{"formula": "epsilon-dititanium nitride", "xc": "DFT (PBEsol)", "cell volume (Z = 2) [Å³]": 72.22}
{"formula": "defect chalcopyrite cadmium aluminum selenide", "xc": "DFT-LDA", "unit cell volume [Å³]": 340.4, "number of atoms in the cell": 14}